{"formula": "orthorhombic perovskite SRO", "xc": "DFT (r2SCAN)", "αV/3 at room temperature [ppm/°C]": 8.3, "mean CLTE, 300 K to 1000 K [ppm/°C]": 9.8, "mean linear CTE at room temperature (full QHA) [ppm/°C]": 8.7, "electronic contribution to the CTE [ppm/°C]": 0.1, "mode-averaged Grüneisen parameter ⟨γ⟩ at room temperature": 1.63, "rate of pressure rise with temperature at constant volume at room temperature [MPa/K]": 4.6, "experiment": "linear thermal expansion coefficient 10.3 10⁻⁶/K (mean coefficient, undoped, dilatometry and HT-XRD)"}
{"formula": "CaNb3O6", "sg": "Immm", "xc": "DFT (r2SCAN)", "αV/3 at room temperature [ppm/°C]": 6.6, "mean CLTE, 300 K to 1000 K [ppm/°C]": 7.8, "mean linear CTE at room temperature (full QHA) [ppm/°C]": 6.8, "electronic contribution to the CTE [ppm/°C]": -0.1, "mode-averaged Grüneisen parameter ⟨γ⟩ at room temperature": 1.28, "rate of pressure rise with temperature at constant volume at room temperature [MPa/K]": 3.4}
{"formula": "D03 triiron silicide", "xc": "DFT (r2SCAN)", "αV/3 at room temperature [ppm/°C]": 16.8, "mean CLTE, 300 K to 1000 K [ppm/°C]": 18.1, "mean linear CTE at room temperature (full QHA) [ppm/°C]": 19.1, "electronic contribution to the CTE [ppm/°C]": 0.2, "mode-averaged Grüneisen parameter ⟨γ⟩ at room temperature": 2.53, "rate of pressure rise with temperature at constant volume at room temperature [MPa/K]": 8.6, "experiment": "linear thermal expansion coefficient 11 10⁻⁶/K (BiF3 type (D03))"}
{"formula": "MoSi2-type Ti2Pd", "sg": "I4/mmm", "xc": "DFT (r2SCAN)", "αV/3 at room temperature [ppm/°C]": 10.3, "mean linear CTE at room temperature (full QHA) [ppm/°C]": 11.0, "mode-averaged Grüneisen parameter ⟨γ⟩ at room temperature": 1.87, "rate of pressure rise with temperature at constant volume at room temperature [MPa/K]": 4.6, "relative volume increase due to zero-point motion [% of volume]": 0.40}
{"formula": "Sc6MoO12", "sg": "R-3", "xc": "DFT (r2SCAN)", "αV/3 at room temperature [ppm/°C]": 7.8, "mean CLTE, 300 K to 1000 K [ppm/°C]": 9.3, "mean linear CTE at room temperature (full QHA) [ppm/°C]": 8.0, "mode-averaged Grüneisen parameter ⟨γ⟩ at room temperature": 1.47, "rate of pressure rise with temperature at constant volume at room temperature [MPa/K]": 4.1, "relative volume increase due to zero-point motion [% of volume]": 0.76}
{"formula": "YCu2Ge2", "sg": "I4/mmm", "xc": "DFT (r2SCAN)", "αV/3 at room temperature [ppm/°C]": 14.3, "mean linear CTE at room temperature (full QHA) [ppm/°C]": 15.5, "electronic contribution to the CTE [ppm/°C]": 0.1, "mode-averaged Grüneisen parameter ⟨γ⟩ at room temperature": 1.97, "rate of pressure rise with temperature at constant volume at room temperature [MPa/K]": 4.6, "relative volume increase due to zero-point motion [% of volume]": 0.49}
{"formula": "marcasite-type RuAs2", "sg": "Pnnm", "xc": "DFT (r2SCAN)", "αV/3 at room temperature [ppm/°C]": 6.6, "mean CLTE, 300 K to 1000 K [ppm/°C]": 7.1, "mean linear CTE at room temperature (full QHA) [ppm/°C]": 6.8, "mode-averaged Grüneisen parameter ⟨γ⟩ at room temperature": 1.40, "rate of pressure rise with temperature at constant volume at room temperature [MPa/K]": 3.1, "relative volume increase due to zero-point motion [% of volume]": 0.35}
{"formula": "Ni2Zn3Si", "sg": "Fd-3m", "xc": "DFT (r2SCAN)", "αV/3 at room temperature [ppm/°C]": 14.0, "mean CLTE, 300 K to 1000 K [ppm/°C]": 14.9, "mean linear CTE at room temperature (full QHA) [ppm/°C]": 15.2, "electronic contribution to the CTE [ppm/°C]": 0.1, "mode-averaged Grüneisen parameter ⟨γ⟩ at room temperature": 2.01, "rate of pressure rise with temperature at constant volume at room temperature [MPa/K]": 6.2}
{"formula": "TiRh3", "sg": "Pm-3m", "xc": "DFT (r2SCAN)", "αV/3 at room temperature [ppm/°C]": 8.9, "mean CLTE, 300 K to 1000 K [ppm/°C]": 9.4, "mean linear CTE at room temperature (full QHA) [ppm/°C]": 9.4, "electronic contribution to the CTE [ppm/°C]": 0.1, "mode-averaged Grüneisen parameter ⟨γ⟩ at room temperature": 2.31, "rate of pressure rise with temperature at constant volume at room temperature [MPa/K]": 6.6}
{"formula": "Co3N (tricobalt nitride)", "sg": "P6322", "xc": "DFT (r2SCAN)", "αV/3 at room temperature [ppm/°C]": 9.6, "mean CLTE, 300 K to 1000 K [ppm/°C]": 10.5, "mean linear CTE at room temperature (full QHA) [ppm/°C]": 10.1, "electronic contribution to the CTE [ppm/°C]": -0.2, "mode-averaged Grüneisen parameter ⟨γ⟩ at room temperature": 1.51, "rate of pressure rise with temperature at constant volume at room temperature [MPa/K]": 5.5}